First-principles data

Crystal  Symmetry  Functional  Volume by a learned potential, on a structure that it relaxed and DFT didn't [Å³ per atom]  Formation energy by a learned potential, on a structure that it relaxed and DFT didn't [eV per atom]  Energy above rivals by a learned potential, on a structure that it relaxed and DFT didn't [meV per atom]
Cd3Ni2O6  R-3c  a learned potential, on a structure that the potential relaxed and DFT didn't  11.42  -1.097  90
BeAlBC4  Pnma  a learned potential, on a structure that the potential relaxed and DFT didn't  9.22  0.333  508
ScBC  Cmcm  a learned potential, on a structure that the potential relaxed and DFT didn't  10.66  -0.586  103